## Ir3Al (I4/mcm), +2% biaxial strain in the (001) plane, other dimensions held
r²SCAN results
average nearest-neighbor distance ⟨dNN⟩: 2.563 Å
minimum distance from Ir to its nearest neighbors: 2.526 Å
maximum first-shell bond length around iridium: 3.083 Å

## TiO2-II, at 300 kelvin
r²SCAN results
a-axis lattice thermal conductivity of a single 100 nm grain: 5.9 W/(m·K)
b-axis lattice thermal conductivity of a single 100 nm grain: 4.1 W/(m·K)
single-grain lattice thermal conductivity κl (c axis, 100 nm grain): 6.9 W/(m·K)

## hafnon (HfSiO4), V_O-H_i associate
r²SCAN results
charge-state transition level (-2/-1) referenced to the VBM: 5.14 eV
charge-state transition level (-3/-2) referenced to the VBM: 5.64 eV

## CuCo2GaTe4 (I-42m, No. 121)
vdW-DF-cx results
remark: not the ground state; doubtful
enthalpy of formation: 0.21 eV per atom

## Ti3MoC4 (I4/mmm, No. 139)
r²SCAN results
real part ε1 of the complex permittivity for 633 nm light: 8.6
imaginary part of the dielectric function at 633 nm: 12

## alpha-Bi2Ti4O11, point defect Sn_Bi
r2SCAN with HSE06 band edges results
charge-state transition level (-1/+1) referenced to the VBM: 2.03 eV
charge-state transition level (-1/+1) under the CBM: 1.56 eV

## Ag16Zn8MoSi7O32 (P1, No. 1)
r²SCAN results
shear modulus μ: 15 GPa
modulus of elasticity in tension: 44 GPa

## Ca2AsI (R-3m, No. 166)
perturbation theory (r2SCAN) results
ε_inf specified in the AMSET settings: 5.6